Simulation summary

Boltzmann equation in the hybrid HSE06 predicts that Gd$_{3}$YO$_{6}$ (R-3, #148) (remark: without scattering by spins) has a ratio of κ$_{L}$ along the most conductive direction to that along the least conductive at room temperature (Boltzmann transport, HSE06) of 1.10, a LTC in the most thermally resistive direction at room temperature from the phonon Boltzmann equation at the HSE06 level of 9.00 W/(m K), an orientationally averaged κ$_{ph}$ at room temperature from the BTE with HSE06 force constants of 9.58 W/(m K) and an isotropically averaged κ$_{ph}$ for 20 nm grains at room temperature at the HSE06 level of 2.7 W/(m K).